{"compound": "I-42d AgAlSe2(101) on I-42d AgInS2(101)", "method": "hybrid DFT (HSE06)", "remark": "not checked against measurements", "valence offset (film less substrate) [eV]": 0.08, "conduction offset (film less substrate) [eV]": 0.94}
{"compound": "lithium iodide (100) [Fm3̄m]/titanium dioxide (100) [P4₂/mnm] interface", "method": "r2SCAN+rVV10 with HSE06 band edges", "valence offset (film less substrate) [eV]": 2.86, "conduction offset (film less substrate) [eV]": 4.45}
{"compound": "Pmn21 Cu2MgSiSe4(010) on P63/mmc MnTe(10-10)", "method": "r2SCAN+rVV10 with HSE06 band edges", "valence offset (film less substrate) [eV]": 0.0380, "conduction offset (film less substrate) [eV]": 1.09}
{"compound": "yttrium oxyfluoride (0001) [R3̄m]/BaMg₂Bi₂(0001) [P3̄m1] interface", "method": "r2SCAN+rVV10 with HSE06 band edges", "valence offset (film less substrate) [eV]": -5.27, "conduction offset (film less substrate) [eV]": 0.82}
{"compound": "germanium dioxide (101̄1) [P3₁21]/Bi₁₂GeO₂₀(100) [I23] interface", "method": "r2SCAN+rVV10 with HSE06 band edges", "valence offset (film less substrate) [eV]": -1.81}
{"compound": "Pcca BiGaO3(001) on F-43m GaP(110)", "method": "r2SCAN+rVV10 with HSE06 band edges", "valence offset (film less substrate) [eV]": -1.77, "conduction offset (film less substrate) [eV]": -1.05}
{"compound": "barium aluminate (0001) [P6₃22]/Mg₄Nb₂O₉(0001) [P3̄c1] interface", "method": "r2SCAN+rVV10 with HSE06 band edges", "valence offset (film less substrate) [eV]": 0.224, "conduction offset (film less substrate) [eV]": 0.613}
{"compound": "lanthanum vanadate (010) [P2₁/c]/calcium fluoride (111) [Fm3̄m] interface", "method": "r2SCAN+rVV10 with HSE06 band edges", "valence offset (film less substrate) [eV]": 1.65, "conduction offset (film less substrate) [eV]": -2.72}
{"compound": "Ia-3 Sc2O3(100) on Pca21 HfO2(100), fit 2", "method": "r2SCAN+rVV10 with HSE06 band edges", "valence offset (film less substrate) [eV]": 0.453, "conduction offset (film less substrate) [eV]": 0.0979}
{"compound": "Ba₂NF(101̄4) [R3̄m]/Cs₂Se₃(010) [Cmc2₁] interface", "method": "r2SCAN+rVV10 with HSE06 band edges", "valence offset (film less substrate) [eV]": 0.718, "conduction offset (film less substrate) [eV]": 0.919}
{"compound": "F-43m ZnS(100) on Fdd2 Sr3As4(110)", "method": "r2SCAN+rVV10 with HSE06 band edges", "valence offset (film less substrate) [eV]": -0.76, "conduction offset (film less substrate) [eV]": 1.51}
{"compound": "potassium iodide (110) [Fm3̄m]/silicon carbide (110) [F4̄3m] interface", "method": "r2SCAN+rVV10 with HSE06 band edges", "valence offset (film less substrate) [eV]": -1.00, "conduction offset (film less substrate) [eV]": 1.49}